First-principles data

compound, space group, system, method, calculated band gap E_g [eV], measured
ordered Mg0.25Cd0.75S0.75Se0.25, P3m1, -, SCAN0, 2.9, -
sodium palladium gold oxide NaPdAuO4, Imma, -, r2SCAN, 0.2, -
ordered Ge0.2Sn0.8S0.4Te0.6, I4/mmm, -, r2SCANh, 0.0, -
Al3AgAs2Te2, P-4m2, -, r2SCAN, 1.2, -
Ba3Si6O12N2, P-3, -, GW (G₀W₀@r2SCAN), 7.6, "optical gap = 5.25 eV (powder, Tauc plot with exponent 1/2, diffuse reflectance)"
TaTiRu10 intermetallic, Pmmm, -, LDA, 0.0, -
MgZn4S3Te2, R3m, "(11-20) surface, 4.0 Å film", OFR2, 3.0, -
AlB2-type ZrB2, -, -, HSE06, 0.0, -
ZrRu2Si, Fm-3m, -1% uniaxial strain along [001], WC, 0.1, -
Pb2Sn2S3Se, R-3m, -, PBEsol, 0.0, -
ordered CuAl0.5Ga0.5S0.5Te1.5, P1, -, r2SCAN+D3(BJ)-ATM, 1.0, -
Ni15RhZn4, P4/mmm, -, r2SCAN, 0.0, -
strontium cadmium bismuth fluoride SrCdBiF, P4/nmm, -, DSH, 1.1, -
SbSeI, Pnma, -, optB88-vdW, 1.3, band gap = 1.7 eV
palladium bismuth antimonide PdBiSb, P2_13, -, HSE06, 0.0, -
Ru4CoAu4 intermetallic, I4/mmm, -2.4% (100) biaxial strain, HSE06, 0.0, -
CaPdAuGa2 intermetallic, -, "(100) slab, thickness t ≈ 8 Å (ordered-cell indices), Cd substitution at the outermost Au sites", HSE06, 0.0, -
CaPbTe2, P4/mmm, -, ωB97X, 5.1, -
TiCoNi4Al4 intermetallic, Cm, -, HISS, 0.0, -
zirconium gold bromide ZrAuBr6, P-1, -, r2SCAN+D3(BJ), 0.0, -
ordered AlAs0.5Sb0.5, P3m1, -2.4% (10-10) biaxial strain, HSE06, 0.7, -
MgPdAg14 intermetallic, Amm2, -, r2SCAN, 0.0, -
cesium iron chloride CsFe2Cl6, C2, -, HSE06, 1.7, -
Mg2SiO4, P-3m1, -, r2SCAN+D3(BJ)-ATM, 5.6, "Mg2SiO4 (forsterite, Pnma): band gap = 7.8 eV"
C34H22N6O14Zn4, P-1, -, HSE06, 4.2, -
Cd2PtO4, Pbam, -, r2SCAN, 1.0, -
C8H8N2Na2O14U, P-1, -, r2SCAN+U, 2.3, -
LiZrPdGa intermetallic, P-43m, fixed LiZrPdAl cell, HSE06, 0.0, -
BaSrMgTe3, Pnma, -, HSE06, 2.3, -
Sr2AlO4, I4/mmm, -, HSE06, 0.0, -
SrLa4Ge2BiO, I4/mcm, -, r2SCAN, 0.0, -
scandium niobium nitride ScNbN2, P6_3/mmc, -, HSE06, 0.4, -